r2SCAN gives Sc2SiS (#166) a cell volume (hexagonal axes) of 230.4 Å³ and a number of formula units Z of 3. PBEsol gives MoCo2 (#141) a cell volume (Z = 8) of 278.5 Å³. HSE06 predicts that Ba2Cd2Au4ZnAg (#21) has a volume of the conventional unit cell of 504.7 Å³ and a number of atoms in the cell of 20. WC gives rock-salt SrO (Fm-3m) a unit-cell volume of 134.7 Å³ and a number of formula units Z of 4. PBE gives Na4MgTe2Br2 (#139) a unit-cell volume (Z = 2) of 505.0 Å³ and a volume per atom of 28.05 Å³. HSE06+D3(BJ) predicts that C5H3Br2N (#42) has a unit cell volume (Z = 4) of 636.3 Å³. PET-OMat-S (machine-learned potential) gives NbCo4Ag5 (#123) a cell volume of 151.5 Å³ and a number of formula units Z of 1. r2SCAN predicts that Ta4CoP (#124) has a unit cell volume of 185.4 Å³ and a number of atoms in the cell of 12. PET-MAD-S 1.6 (machine-learned potential) predicts that Pt2Si3 (#194) has a unit-cell volume (10 atoms) of 159.4 Å³. r2SCAN predicts that CrFe2PtN (#123) has a unit cell volume of 59.20 Å³ and a number of formula units Z of 1. MACE-MPA-0 (machine-learned potential) predicts that NbZrCGe (#187) has a conventional cell volume (8 atoms) of 123.3 Å³. r2SCAN predicts that Ti2Au2Al3Ga (Fmmm) has a conventional cell volume (32 atoms) of 503.4 Å³.